Simulation summary

rhombohedral In5AgSeS7 (No. 160) by PBEsol => unit cell volume (hexagonal axes, Z = 3) 966.5 Å³
cubic TiC by PBE => unit cell volume (Z = 4) 81.52 Å³, volume per atom 10.19 Å³
B2 AuZn by WC => volume of the unit cell 30.72 Å³, number of formula units Z 1
hexagonal Mn4AuC2As (No. 187) by vdW-DF-cx => volume of the conventional unit cell 90.83 Å³, number of atoms in the cell 8, volume per atom 11.35 Å³
orthorhombic SrZnTe2 (No. 62) by r2SCAN+rVV10 => cell volume (16 atoms) 507.0 Å³
Tb3Ag3Ga8 (Immm) by r2SCAN => volume of the conventional unit cell 525.8 Å³, number of formula units Z 2
rhombohedral Ca2Pd5Au12 (No. 166) by r2SCAN => unit cell volume (hexagonal axes) 1067 Å³, number of atoms in the cell 57, volume per atom 18.72 Å³
KRhSSe (R3m) by PET-MAD-S 1.6 (machine-learned potential) => unit cell volume (hexagonal axes) 258.3 Å³, number of formula units Z 3
tetragonal Ti3NbCo2 (No. 123) by PBEsol => unit cell volume (Z = 1) 84.35 Å³
MgCdZnSe3 (R3m) by PET-OMAD-S (machine-learned potential) => unit cell volume (hexagonal axes, 18 atoms) 459.4 Å³
CuAu-I AlGaAs2 by PBEsol => cell volume V 92.00 Å³, number of atoms in the cell 4
Al5Sb3Te3 (Pmm2) by PBEsol => unit cell volume (Z = 1) 333.4 Å³
Nb2O5 (Pbam) by BLYP => volume of the unit cell 253.6 Å³, number of atoms in the cell 14
LiCu3O2 (Pccm) by HSE06 => unit cell volume (Z = 2) 136.1 Å³
D03 Fe3Ni by PBEsol => unit-cell volume (Z = 4) 177.5 Å³
Y2Au5Si3 (Cmc21) by r2SCAN => cell volume V (40 atoms) 746.4 Å³, volume per atom 18.66 Å³